BeZn2STe2 [P63mc]
functional: SOGGA
remark: without LO-TO splitting
top optical phonon: 585 cm⁻¹

Nb4MoIr3 [I4/mmm, tetragonal]
functional: DFT-PBEsol
remark: without LO-TO splitting
top optical phonon: 244 cm⁻¹